{"compound": "Cu₃O₂", "space_group": "I-42d", "method": "r2SCAN", "cell volume V [Å³]": 273.2, "number of formula units Z": 4}
{"compound": "In₂SeS", "space_group": "P2/m", "method": "PBEsol", "unit-cell volume [Å³]": 194.7, "number of atoms in the cell": 8, "volume per atom [Å³]": 24.34}